First-principles data

ZrSeTe (P63mc) | TM | reflectivity at 589 nm: 32.17 % | optical constant n at 589 nm: 2.123 | 589 nm extinction coefficient: 1.663 | optical constant n at 193 nm: 1.758 | 193 nm extinction coefficient: 1.410
NaTaF6 (R-3m) | HSE06+BSE | E_b (lowest direct exciton): 4.203 eV | lowest dipole-allowed exciton energy: 4.641 eV | reflectivity at 589 nm: 3.992 % | optical constant n at 589 nm: 1.499
CaSbAsO6 (P-31c, #163), 600 K | DFT (r2SCAN) | lattice thermal conductivity κ_L: 5.6 W m-1 K-1 | lattice thermal conductivity without isotope scattering: 5.6 W m-1 K-1 | lattice thermal conductivity at a grain size of 100 nm: 4.3 W m-1 K-1 | phononic thermal diffusivity: 1.9 mm²/s | ρc_v: 3.03 MJ/(m³ K) | heat-capacity-weighted relative anharmonic linewidth (% of phonon frequency): 2.1
Pb2NdAl3O8 (Pn-3m) | DFT (r2SCAN) | bulk modulus under hydrostatic loading: 107 GPa